DFT results

| crystal | symmetry | case | functional | remark | result |
|---|---|---|---|---|---|
| SrYGa3 | Cmcm | - | r2SCAN | - | density of electronic states at ε_F 0.52 per eV per atom |
| SnN2 | Pa-3 | at 300 K | r2SCAN | - | median mean free path of heat-carrying phonons 250 nm; median phonon group velocity (heat-carrying modes) 4.4 km/s; κ-weighted median phonon relaxation time 57 ps |
| Yb₂MnH₆ | Fm-3m | - | r2SCAN | - | plasma energy ħω_p 0.44 eV; root-mean-square Fermi velocity 0.22 ×10⁵ m/s; bulk resistivity × electron mean free path 64.9 ×10⁻¹⁶ Ω m²; spin polarization of the current -100 % |
| CrV4Se8 | F-43m | - | r2SCAN | - | main component V_zz of the EFG tensor at Cr 0.00 ×10²¹ V/m²; main component V_zz of the EFG tensor at V 0.37 ×10²¹ V/m²; electric field gradient asymmetry η at the vanadium nucleus 0.00; V NQCC (absolute value) 0.471 MHz; highest zero-field quadrupole resonance frequency of the V nuclei 0.101 MHz |
| TaMnRuAl | P4mm | - | r2SCAN | - | N(E_F) including spin-orbit coupling 0.43 per eV per atom; atomization energy per atom with SOC 5.53 eV/atom |
| LaBiO₂S | P3m1 | - | r2SCAN | - | refractive index for light polarized perpendicular to the c axis 2.565; refractive index for light polarized along the c axis 2.571 |
| Pd7Sn | Fm-3m | - | HSE06 | - | near-Fermi-level density of states (DOS, window half-width ≈ 0.4 eV) 0.706 states/eV per atom |
| C₆H₂N₆O₂ | P2₁/c | - | r2SCAN+rVV10 shifted to the HSE06 gap | - | direct absorption onset at α = 1 μm⁻¹ 4.03 eV; theoretical excess of the optical onset over the energy gap 0.05 eV; direct absorption onset at α = 10 μm⁻¹ 4.22 eV; linear absorption coefficient (direct transitions, 589 nm) 0.00 per μm; ideal solar cell efficiency for a 0.5 μm thick absorber with direct absorption only 0.0 % |
| Ti₆PdAu | Pm-3 | - | r2SCAN | - | volume dependence of the magnetic moment, ∂ln m/∂ln V 3.72; bulk modulus under hydrostatic loading 141 GPa |
| Ga₂AsSb | P3m1 | +2.4% [11-20] uniaxial strain, lateral dimensions fixed | r2SCAN | - | frequency of the lowest Γ-point optical mode (negative values denote imaginary frequencies) 40.61 1/cm |
| TiSi₃₉C₄₀(010) slab | Pm | - | RPBE | - | C adsorption energy (RPBE) 2.16 eV |
| C₁₇H₁₈Br₂N₂O | C2/c | - | r2SCAN+rVV10 | - | electron effective mass at 3° from [10−1] 1.1 m0; electron effective mass m_e* along the b direction 4.3 m0; electron effective mass at 17° from [101] 7.2 m0 |
| ScIn₂CrO₆ | R3 | - | r2SCAN+U | - | Sc-projected mean phonon frequency 285 1/cm; In-projected mean phonon frequency 170 1/cm; Cr-projected mean phonon frequency 313 1/cm; O-projected mean phonon frequency 439 1/cm |
| YZr2InN | P4/mmm | - | r2SCAN | - | main component V_zz of the EFG tensor at In 2.19 ×10²¹ V/m²; electric field gradient asymmetry η at the indium nucleus 0.00; In NQCC (absolute value) 40.9 MHz; highest zero-field quadrupole resonance frequency of the In nuclei 6.82 MHz; main component V_zz of the EFG tensor at N 1.21 ×10²¹ V/m²; electric field gradient asymmetry η at the nitrogen nucleus 0.00 |
| C10H6N2O4 | P-1 | S on O's site, site 2i at 0.29 0.43 0.92, in equilibrium with the phases into which the crystal would decompose | r2SCAN+rVV10 with HSE06 band edges | - | formation energy at the VBM for charge state -1 2.91 eV |
| Y4Bi3Se | Cmmm | - | r2SCAN+rVV10 | metallic, and in good metals electrons carry most of the heat | B/G 1.61; longitudinal wave velocity 3.97 km/s; transverse elastic wave velocity v_t 2.31 km/s; average elastic wave velocity v_m 2.56 km/s; Debye temperature T_D 248 K; lower limit of lattice thermal conductivity 0.50 W/mK |
| CsRb₂AsS₄ | I-42m | - | r2SCAN+rVV10 shifted to the HSE06 gap | - | static refractive index n(0) 1.85; clamped-ion dielectric permittivity ε(∞) 3.44; refractive index at 589 nm 1.91; static electronic birefringence 0.021; birefringence at 589 nm 0.022; Abbe coefficient 21 |
| Y₃Co₄B₄N₃(101) slab | I4/mmm | Co-terminated, with B, N and Y beneath and, on the other side, Y-terminated, with Co, B, N and Y beneath | r2SCAN | - | average surface formation energy 2.68 J/m^2; isotropic part of the mean tensile surface stress 1.9 N/m |
| AgBiPtS3 | P212121 | - | r2SCAN shifted to the HSE06 gap | - | real part of the refractive index for E ∥ a at 589 nm 4.00; refractive index n_b at 589 nm 4.35; refractive index along the c axis at 589 nm 5.25 |
| CoAuS₂ | P2/c | - | r2SCAN + SOC | - | valence-band spin-splitting energy 0.00 meV; k-linear spin-splitting coefficient of the valence band 0.00 eV Å; conduction band spin-splitting energy 0.00 meV; linear spin-splitting coefficient of the conduction band 0.00 eV Å |
| cubic ZnS(110) grown on bixbyite Lu₂O₃(110) | - | - | r2SCAN+rVV10 | - | W_sep 1.53 J/m^2; shortest distance across the interface 1.94 angstrom; dipole-induced potential shift at the interface 2.66 eV |
| PtP₂S₆ | C2 | at 600 kelvin | r2SCAN+rVV10 | - | phonon frequency below which 50% of the heat is carried 46 1/cm; phonon frequency below which 90% of the heat is carried 83 1/cm |
| InSb₂S₄F | C2/m | - | r2SCAN + SOC | - | Seebeck coefficient at zero doping and 900 K with 1/τ(E) ∝ DOS(E) -761 μV/K |
| Zr₁₅VO₃₂ | P1 | - | r2SCAN+U | without LO-TO splitting | maximum zone-center phonon frequency (no LO-TO splitting) 797 1/cm |